Simulation summary

Crystal & Space group & Functional & Remark & Result \\
\hline
cubic WTl2Cl6 & Fm-3m & PBE & - & conventional cell volume (Z = 4) 1022 Å³ \\
orthorhombic Mn2MoB & Cmcm & r2SCAN & - & conventional cell volume (16 atoms) 178.2 Å³ \\
cubic InAgLi2 & F-43m & r2SCAN & - & cell volume V 280.8 Å³; number of atoms in the cell 16 \\
Rb2UIBr5 & Cm & r²SCAN+U & - & unit cell volume (Z = 2) 718.4 Å³; volume per atom 39.91 Å³ \\
hexagonal GaCu2Ti & P63/mmc & r²SCAN+SOC & - & unit cell volume 110.2 Å³; number of formula units Z 2 \\
monoclinic NbCuO3 & P21/c & SevenNet-0 (machine-learned potential) & - & unit cell volume 230.7 Å³; number of formula units Z 4 \\
monoclinic Si2B3O4N3 & Cm & r2SCAN & - & unit cell volume 895.0 Å³; number of formula units Z 6 \\
B1 indium nitride & - & PBEsol & - & conventional cell volume (8 atoms) 99.53 Å³; volume per atom 12.44 Å³ \\
tetragonal LiO2F & P42/ncm & r²SCAN+D3(BJ) & - & volume of the conventional unit cell 203.8 Å³; number of formula units Z 4; volume per atom 12.74 Å³ \\
monoclinic FeMn2CrZr2 & C2/m & r2SCAN & doubtful & cell volume (12 atoms) 190.9 Å³ \\
CoNiV2Sb4 & P-3m1 & r2SCAN & - & unit cell volume 145.6 Å³; number of formula units Z 1; volume per atom 18.19 Å³ \\
orthorhombic IrCrTe & Cmcm & optB88-vdW & - & conventional cell volume 247.7 Å³; number of atoms in the cell 12 \\
hexagonal tin dioxide & P6322 & PBEsol & - & conventional cell volume 287.7 Å³; number of formula units Z 4 \\
Ca3Li2Al & P4/mmm & r2SCAN & - & cell volume (6 atoms) 177.1 Å³ \\
rhombohedral AuPt & R-3m & EAM (force field) & - & cell volume V (hexagonal axes, Z = 3) 102.6 Å³ \\
rhombohedral Sn15ZrS32 & R-3m & r²SCANh & - & unit cell volume (hexagonal axes) 3391 Å³; number of atoms in the cell 144 \\
tetragonal Pd2EuSi2 & P4/nmm & MS-B86bl & - & unit cell volume (10 atoms) 177.2 Å³ \\
hexagonal Bi2GaBa6 & P-62m & PET-MAD-S 1.6 (machine-learned potential) & - & volume of the conventional unit cell 391.2 Å³; number of formula units Z 1 \\
orthorhombic Ga3IrCe & Fmm2 & OFR2 & - & conventional cell volume (20 atoms) 370.7 Å³ \\
orthorhombic InBiSeS2 & Pnma & r2SCAN & - & unit cell volume (20 atoms) 524.0 Å³ \\
rhombohedral VNiF6 & R-3 & CHGNet 0.3.0 (machine-learned potential) & not the ground state & conventional cell volume (hexagonal axes) 306.9 Å³; number of atoms in the cell 24; volume per atom 12.79 Å³ \\
tetragonal TiZrCa2O6 & I4/m & rigid-ion Morse (force field) & - & volume of the conventional unit cell 245.6 Å³; number of atoms in the cell 20 \\
cubic Re6La4O19 & I23 & r²SCAN+rVV10 & - & cell volume V 732.5 Å³; number of formula units Z 2 \\
orthorhombic Ti4C3 & Cmmm & r2SCAN & - & cell volume 162.1 Å³; number of formula units Z 2 \\